Simulation summary

MoTi₈C₆Sb₂ (space group #8), He interstitial defect / r2SCAN / binding energy of one added He atom: -0.41 eV / volume that one added He atom takes up: -0.9 Å³ / change of the cell's net moment with one He atom added: 0.00 μB
IrPSe (space group #198), He interstitial defect / r2SCAN (remark: in a cell of 12 atoms) / binding energy of one added He atom: -2.45 eV / volume that one added He atom takes up: 5.1 Å³